Calculated properties

| compound | symmetry | method | conventional cell volume [Å³] | number of formula units Z | volume per atom [Å³] |
|---|---|---|---|---|---|
| Ti5Mo2N7 | P-3m1, trigonal | r2SCAN meta-GGA | 134.7 | 1 | 9.620 |